Compound  Space group  Method  Energy of the self-trapped hole level above the valence band maximum [eV]  Hole self-trapping energy [eV]
TiSn7O16  Immm  r2SCAN  1.37  0.29
cubic pyrochlore Ta2Ca2O7  -  r2SCAN  1.39  0.517